{"compound": "RuFeVGe", "space_group": "F-43m", "method": "r2SCAN + SOC", "m_orb(Ru) for M ∥ a [Bohr magnetons]": 0.002}
{"compound": "Cu3SrBa2F14", "space_group": "C2/c", "method": "r2SCAN", "E_form [eV atom⁻¹]": -2.92}